DFT results

formula, space group, system, method, remark, result
NaGaW2O8, P-3m1, -, HSE06+BSE, -, binding energy of the lowest Q = 0 exciton 2.148 eV; optical gap (lowest bright exciton) 4.194 eV; energy at which optical absorption first reaches 10 per micrometre 4.664 eV; power reflection coefficient at 589 nm 8.950 %; n at 589 nm 1.854
CsKCl2, R-3m, on the lattice of CsAgCl2, HSE06+BSE, -, binding energy of the lowest Q = 0 exciton 1.353 eV; optical gap (lowest bright exciton) 2.832 eV; BSE refractive index at 589 nm 1.652
monoclinic HfTi2GeO8, "P2/m, monoclinic", -, HSE06+BSE, -, binding energy of the lowest Q = 0 exciton 0.411 eV; BSE refractive index at 589 nm 2.367
monoclinic LaAlCl6, "C2, monoclinic", lattice parameters set to YAlCl6 values, HSE06+BSE, doubtful, binding energy of the lowest Q = 0 exciton 1.617 eV; optical gap (lowest bright exciton) 4.505 eV; BSE refractive index at 589 nm 1.905